* Mg3HgB6O13 [Cm], ion: Mn2+: r²SCAN+U, scaled to measurement Mn²⁺ luminescence energy from r2SCAN+U 2.34 eV